Computed values

1. trigonal BaSrCaN₂ (P3m1): r²SCAN volume of the conventional unit cell (Z = 1) 109.5 Å³, volume per atom 21.90 Å³
2. rhombohedral RbKSn₂O₃ (R-3m): SevenNet-0 (machine-learned potential) volume of the conventional unit cell (hexagonal axes) 491.1 Å³, number of atoms in the cell 21, volume per atom 23.39 Å³